Calculated properties

When Ca3Cm2Sb3O14 in P-1, triclinic is calculated with DFT (r2SCAN), the E_form (SOC) is -2.591 eV/atom and the Fermi-level DOS including spin-orbit effects is 0.14 per eV per atom.